Calculated properties

| formula | space group | method | volume of the unit cell [Å³] | number of atoms in the cell | volume per atom [Å³] |
|---|---|---|---|---|---|
| Mo3Co2NiSi3 | P3m1 | HISS | 123.5 | 9 | 13.72 |